crystal, symmetry, system, theory, result
monoclinic Al2 Ca1 O6 Si1, No. 14, -, r2SCAN, volume 10.6 Å³ per atom
tetragonal B1 In1 Sb2, No. 115, [100] axis strained uniaxially by +2%, PBEsol, lowest q = 0 optical phonon frequency ν_opt (minus sign if imaginary) 24.47 cm^-1